r²SCAN+rVV10 run on ZnCu3Li8Ge4 (space group P-43m, #215) finished: spectral width of the transparent region above the lowest plasmon frequency = 0.27 eV, energy width of the hyperbolic regime = 0.00 eV, metric chroma (C*) = 61, lightness L* = 52, a* = 60, b* = -11
DFT (r2SCAN) run on BiY2O2 (space group I4/mmm, #139) finished: spectral width of the transparent region above the lowest plasmon frequency = 0.40 eV, energy width of the hyperbolic regime = 1.96 eV, metric chroma (C*) = 47, lightness L* = 69, a* = 28, b* = 38